Within PET-MAD-S 1.6 (machine-learned potential), SnSi7C8 [P3m1] is found to have a volume of the conventional unit cell (16 atoms) of 177.0 Å³ and a volume per atom of 11.06 Å³.

Within DFT (r2SCAN), sodium yttrium tungsten oxide (NaYW2O8) [I-4] is found to have a unit cell volume of 302.9 Å³ and a number of formula units Z of 2.

Within DFT (PBEsol), rubidium manganese fluoride (Rb3MnF6) [I4/mmm] is found to have a cell volume V (Z = 2) of 375.7 Å³.

the Ta-W compound Ta5W [P-3m1] was studied in vdW-DF3-opt2, where its volume of the conventional unit cell (Z = 1) equals 104.9 Å³.

Ag4Cl3Br [P4/mmm] was studied in PET-MAD-S 1.6 (machine-learned potential), where its unit-cell volume equals 165.7 Å³ and its number of formula units Z equals 1.

magnesium mercury sulfide (Mg3HgS4) [P-43m] was studied in hybrid DFT (HSE06), where its volume of the unit cell equals 187.4 Å³, its number of formula units Z equals 1 and its volume per atom equals 23.43 Å³.

TeI4 [I41/amd] was studied in PET-MAD-S 1.6+D3(BJ) (machine-learned potential), where its cell volume V (80 atoms) equals 3352 Å³.

the Co-Pt compound Co5Pt7 [Cm] was studied in DFT (r2SCAN), where its cell volume (Z = 2) equals 330.0 Å³.

Within DFT (r2SCAN), lutetium scandium oxide (LuSc3O6) [R3] is found to have a unit cell volume (hexagonal axes, 120 atoms) of 1486 Å³.

Within r2SCAN+D4, magnesium oxide [Fm-3m] is found to have a volume of the conventional unit cell (Z = 4) of 73.27 Å³ and a volume per atom of 9.159 Å³.

Within SCAN, rutile HfO2 [P42/mnm] is found to have a volume of the unit cell (6 atoms) of 73.65 Å³.

Within N12, the Ta-Nb-Cr-Mo compound TaNb2Cr4Mo [Pmmm] is found to have a cell volume V (Z = 1) of 113.7 Å³.

Within r2SCAN+rVV10, rubidium lanthanum selenide (RbLaSe3) [Pmmn] is found to have a cell volume V (Z = 2) of 311.8 Å³ and a volume per atom of 31.18 Å³.

the Sr-Rh-Ga compound Sr2Rh2Ga [C2/c] was studied in DFT (r2SCAN), where its volume of the conventional unit cell (Z = 4) equals 459.0 Å³ and its volume per atom equals 22.95 Å³.

Cd3Sn3S2Te4 [Pm] was studied in MACE-MPA-0 (machine-learned potential), where its cell volume V equals 365.3 Å³ and its number of formula units Z equals 1.

B5Bi2As2Sb [R3m] was studied in DFT (r2SCAN), where its conventional cell volume (hexagonal axes) equals 518.4 Å³, its number of atoms in the cell equals 30 and its volume per atom equals 17.28 Å³.